Within r2SCAN, WMo₂NbO₈ in P2/m, monoclinic is found to have a volume of the unit cell of 134.6 Å³, a number of formula units Z of 1 and a volume per atom of 11.22 Å³.
WMo3Te4Se4 in P3m1 was studied in r²SCAN+rVV10, where its cell volume equals 276.4 Å³, its number of formula units Z equals 1 and its volume per atom equals 23.03 Å³.
Within PBEsol, Zr₆InBi in Pm3̄, cubic is found to have a conventional cell volume (8 atoms) of 176.1 Å³ and a volume per atom of 22.02 Å³.
Within r2SCAN, Ca₂BiNbO₆ in Amm2, orthorhombic is found to have a unit-cell volume (Z = 2) of 420.2 Å³.
ordered NiSe₀.₅S₀.₅ in P6̄m2, hexagonal was studied in PBE, where its unit cell volume (4 atoms) equals 57.87 Å³.
Within r2SCAN, Ba₄PbBi₂SnO₁₂ in R3, rhombohedral is found to have a cell volume (hexagonal axes, Z = 3) of 946.2 Å³ and a volume per atom of 15.77 Å³.
Ba₃Sn₂ in P4₃2₁2, tetragonal was studied in r2SCAN, where its conventional cell volume (20 atoms) equals 804.2 Å³.
RuRh₂Al₃ in P4/mmm, tetragonal was studied in AM05, where its unit cell volume equals 78.55 Å³ and its number of atoms in the cell equals 6.